DFT results

Rb$_{12}$BaSn$_5$I$_{12}$ [P3m1, #156] was studied in r²SCAN, where its cell volume V equals 1414 Å³ and its number of formula units Z equals 1.
LiCe$_2$MnS$_5$ [Cmc2$_1$, #36] was studied in r²SCAN, where its conventional cell volume (36 atoms) equals 729.0 Å³.
Within r²SCAN, Sn$_4$Ge$_2$Si$_3$C$_3$ [Cm, #8] is found to have a unit-cell volume of 471.4 Å³, a number of atoms in the cell of 24 and a volume per atom of 19.64 Å³.
CuAlI$_4$ [I$\bar{4}$, #82] was studied in HSE06, where its cell volume equals 483.7 Å³ and its number of atoms in the cell equals 12.
Within HSE06, BaZnSeS [P2/m, #10] is found to have a unit cell volume of 269.0 Å³, a number of atoms in the cell of 8 and a volume per atom of 33.63 Å³.
Mg$_3$Cd$_3$S$_4$Se$_2$ [Cm, #8] was studied in SevenNet-l3i5 (machine-learned potential), where its conventional cell volume (24 atoms) equals 491.5 Å³.
Within PET-OMat-S (machine-learned potential), monoclinic ScOF [P2$_1$/c, #14] is found to have a cell volume V (12 atoms) of 141.4 Å³.
CsLi$_2$Sb [Pmmn, #59] was studied in PBEsol, where its unit cell volume equals 245.7 Å³ and its number of formula units Z equals 2.
Ge$_4$S$_2$SeTe [C2/m, #12] was studied in HSE06, where its volume of the unit cell equals 351.1 Å³ and its number of formula units Z equals 2.
Within r²SCAN, Li$_{10}$Mg$_4$O$_9$ [P4$_2$/nmc, #137] is found to have a volume of the conventional unit cell of 435.2 Å³ and a number of atoms in the cell of 46.
SnSO [Imma] was studied in LDA, where its unit cell volume equals 437.0 Å³, its number of formula units Z equals 8 and its volume per atom equals 18.21 Å³.
AuCu3-type NpPd$_3$ was studied in PBE, where its unit cell volume equals 71.56 Å³ and its number of formula units Z equals 1.
PtTe [P6$_3$/mmc, #194] was studied in HSE06, where its volume of the unit cell (4 atoms) equals 86.25 Å³ and its volume per atom equals 21.56 Å³.
Within r2SCAN+rVV10, NaCdAs [P4/nmm, #129] is found to have a cell volume V (Z = 2) of 139.0 Å³ and a volume per atom of 23.17 Å³.
SnPb$_4$Se$_4$Te [R3m, #160] was studied in LDA, where its cell volume (hexagonal axes, 30 atoms) equals 831.4 Å³ and its volume per atom equals 27.71 Å³.
ordered Hf$_{0.5}$Zr$_{0.25}$Ti$_{0.25}$O$_2$ [P$\bar{4}$2m, #111] was studied in r²SCAN, where its unit cell volume (12 atoms) equals 128.5 Å³.